Simulation summary

formula & space group & functional & result \\
\hline
Li2UBr6 & P-31c & r2SCAN+rVV10 & magnetization 0.091 T \\
Na2LiCdF6 & P21/c & r²SCAN & magnetization 0.096 T \\
Tl3Np3GeS8 & R-3m & r2SCAN+rVV10 & magnetization 0.28 T \\
Sc4FeAg3 & P4/mmm & r²SCAN & magnetization 0.077 T; electron spin polarisation at εF -21 % \\
La5Ir2 & C2/c & r²SCAN & magnetization 0.020 T; electron spin polarisation at εF 6 % \\
Ra2GdNbO6 & Fm-3m & r²SCAN & magnetization 0.51 T \\
Sr2ScPuO6 & P21/c & r²SCAN & magnetization 0.25 T \\
Mn2V3Sb(PO4)6 & P1 & r2SCAN+U & magnetization 0.052 T \\
Ni15RhZn4 & P4/mmm & r²SCAN & magnetization 0.45 T; electron spin polarisation at εF -61 % \\
FeRh4CuIn2 & P4/mmm & r²SCAN & magnetization 0.48 T; electron spin polarisation at εF -40 % \\
Ni4Rh3Ir2 & C2/m & r²SCAN & magnetization 0.62 T; electron spin polarisation at εF -17 % \\
cubic triuranium silicide & - & r²SCAN & magnetization 0.25 T; electron spin polarisation at εF 30 % \\
MnFeCl6 & C2/m & r2SCAN+U+rVV10 & magnetization 0.065 T \\
C12H14CuN4O4 & P21 & r2SCAN+rVV10 & magnetization 0.035 T \\
Rb3ZnO3 & C2/m & r²SCAN & magnetization 0.083 T; electron spin polarisation at εF -100 % \\
Zr2Co3Ir & R-3m & r²SCAN & magnetization 0.51 T; electron spin polarisation at εF -20 % \\